Simulation summary

r2SCAN meta-GGA run on In8Mg3Ca3 in Immm finished: E_hull = 40 meV/atom, cohesive energy of the solid = 2.57 eV per atom, N(E_F) = 0.31 per eV per atom, band-structure Sommerfeld coefficient γ_band = 10.4 mJ/(mol K²), calculated density = 5.09 g/cm^3
r2SCAN, harmonic, at constant volume run on AuNiZr in I4mm finished: harmonic heat capacity C_V at 298 K (r2SCAN) = 72.0 J/(mol K)
r2SCAN meta-GGA run on MoMgBa2O6 in Fm-3m finished: constant-volume heat capacity (Cv, 50 K) = 35 J/(mol K), constant-volume heat capacity (Cv, 100 K) = 90 J/(mol K), constant-volume heat capacity (Cv, 200 K) = 163 J/(mol K), constant-volume heat capacity (Cv, 298 K) = 199 J/(mol K), constant-volume heat capacity (Cv, 600 K) = 234 J/(mol K), constant-volume heat capacity (Cv, 1000 K) = 244 J/(mol K)
r2SCAN meta-GGA run on SrAlSi in I41md finished: E_hull = 44 meV/atom, cohesive energy of the solid = 3.77 eV per atom, N(E_F) = 0.41 per eV per atom, band-structure Sommerfeld coefficient γ_band = 2.88 mJ/(mol K²), calculated density = 3.24 g/cm^3 [experimental value: SrAlSi (phase not stated): Sommerfeld coefficient = 5.4 mJ/(mol K²)]
r2SCAN meta-GGA run on Ca2GeO4 in Fddd finished: phonon entropy S_ph(50 K) = 7.0 J/(mol K), phonon entropy S_ph(100 K) = 31.5 J/(mol K), phonon entropy S_ph(200 K) = 88.9 J/(mol K), phonon entropy S_ph(298 K) = 137.9 J/(mol K), phonon entropy S_ph(600 K) = 242.9 J/(mol K), phonon entropy S_ph(1000 K) = 328.3 J/(mol K)
r2SCAN meta-GGA run on Fe21W2B6 in Fm-3m finished: E_hull = 53 meV/atom, cohesive energy of the solid = 5.32 eV per atom, N(E_F) = 0.43 per eV per atom, band-structure Sommerfeld coefficient γ_band = 29.6 mJ/(mol K²), calculated density = 8.81 g/cm^3, formation energy with SOC = -0.111 eV per atom
PBEsol+DMFT run on LuCoNiAs2 in P4/nmm, on the lattice of LaCoNiAs2 finished: Sommerfeld coefficient = 9.680 mJ/(mol K²)
PBEsol+DMFT run on InZn2Ti3 in Cmmm finished: Sommerfeld coefficient = 24.336 mJ/(mol K²)
r2SCAN meta-GGA run on LaMg2NiAl in P4/mmm finished: E_hull = 96 meV/atom, cohesive energy of the solid = 3.39 eV per atom, N(E_F) = 0.24 per eV per atom, band-structure Sommerfeld coefficient γ_band = 2.85 mJ/(mol K²), calculated density = 4.22 g/cm^3
r2SCAN meta-GGA run on Fe21Ta2B6 in Fm-3m finished: E_hull = 51 meV/atom, cohesive energy of the solid = 5.38 eV per atom, N(E_F) = 0.68 per eV per atom, band-structure Sommerfeld coefficient γ_band = 46.4 mJ/(mol K²), calculated density = 8.64 g/cm^3, formation energy with SOC = -0.175 eV per atom
r2SCAN meta-GGA run on Zr3Mn2Pd in P4/mmm finished: E_hull = 94 meV/atom, cohesive energy of the solid = 4.84 eV per atom, N(E_F) = 0.74 per eV per atom, band-structure Sommerfeld coefficient γ_band = 10.44 mJ/(mol K²), calculated density = 7.21 g/cm^3
r2SCAN meta-GGA run on CuGa2 co-doped with Zn (1 of 7 Cu sites) and In (3 of 14 Ga sites) finished: relative volume change upon formation from the pure elements = -6.71 %, formation energy = -0.0312 eV/atom, energy relative to competing phases = 0.038 eV/atom
PBEsol+DMFT run on Al3Rh2Mn in P4/mmm, same cell size and shape as MnCo2Al3 finished: Sommerfeld coefficient = 35.328 mJ/(mol K²)
r2SCAN meta-GGA run on Rh2Mg5 in R-3m finished: E_hull = 0.0 meV/atom, cohesive energy of the solid = 3.16 eV per atom, N(E_F) = 0.25 per eV per atom, band-structure Sommerfeld coefficient γ_band = 4.13 mJ/(mol K²), calculated density = 4.50 g/cm^3
PBEsol+DMFT run on TaTi in P21/m finished: Sommerfeld coefficient = 7.414 mJ/(mol K²)
PBEsol+DMFT run on NiRuCo4 in P-6m2 finished: Sommerfeld coefficient = 85.62 mJ/(mol K²)